AgZn2InS4 (space group I-4) by r2SCAN meta-GGA -> computed E_gap 1.43 eV [measured: Ag0.5In0.5ZnS2 (alloy): optical gap 1.95 eV (solid solution of ZnS and AgInS2)]
MnP2O8 (space group C2/c) by r2SCAN+U -> average vibrational frequency of the manganese atoms 350 cm-1, average vibrational frequency of the phosphorus atoms 629 cm-1, average vibrational frequency of the oxygen atoms 523 cm-1